Nb5C4H (space group I4/m) by r²SCAN => cell volume V (20 atoms) 222.0 Å³, volume per atom 11.10 Å³
Ba2BiTaO6 (space group P4/mmm) by GGA-PBE => cell volume V 162.6 Å³, number of formula units Z 1